Formula & Symmetry & Case & Method & Remark & Result \\
\hline
orthorhombic BiCuPdS$_3$(001) & P2$_1$2$_1$2$_1$ & terminated by Cu over 2 S, from the bulk band edges & r2SCAN meta-GGA & - & surface ionization potential 5.23 eV \\
tetragonal Mg$_9$In$_2$Ga & P4/mmm & - & r2SCAN meta-GGA & - & avg. Bader vol. (Mg) 10.8 Å^3; avg. Bader vol. (In) 54.6 Å^3; avg. Bader vol. (Ga) 51.4 Å^3 \\
La4N2O3 & C2/m & - & DFT (PBEsol) & without LO-TO splitting & ω$_{max}$(Γ) 569 cm^-1 \\
NiAsO2 & P1 & neutral O vacancy (site 1 of 4), 32-atom cell & r2SCAN meta-GGA & not the ground state & total spin magnetic moment of the cell 8.006 μ_B; largest local magnetic moment (spin contribution) 1.615 μ_B \\
trigonal W$_4$Se$_5$Te$_3$ & P3m1 & +2% biaxial strain in the (0001) plane, other dimensions held & PET-OMat-S+D3(BJ) (machine-learned potential) & - & E$_{strain}$ 10.72 meV/atom; ⟨σ$_∥$⟩ (tension positive) 3.782 GPa \\
tetragonal CaAgAu$_2$Ga & I$\bar{4}$m2 & - & r2SCAN meta-GGA & - & ω$_p$ 5.61 eV; square root of the mean-square Fermi velocity 8.49 ×10⁵ m/s; resistivity–mean free path product (ρλ) 13.9 ×10⁻¹⁶ Ω m²; ω$_p$,min 5.57 eV; maximum plasma energy ħω_p 5.67 eV; product of resistivity and electron mean free path along the most favourable axis 13.5 ×10⁻¹⁶ Ω m² \\
monoclinic Cu$_4$ScInAl$_2$S$_4$Se$_4$ & C2 & -1% biaxial strain in the (100) plane & HSE06 hybrid DFT & - & calculated direct gap E$_g$,dir 2.088 eV \\
rhombohedral Na$_6$OsO$_6$ & R$\bar{3}$ & - & r2SCAN meta-GGA & - & electron effective mass for density of states calculations 11 m_0; N$_C$ (300 K) 9.5e+20 cm⁻³; energy of the next same-spin conduction band above the lowest conduction band 0.54 eV; effective hole mass 8.8 m_0; valence-band density-of-states effective mass 11 m_0; effective valence band density of states (300 K) 9.3e+20 cm⁻³ \\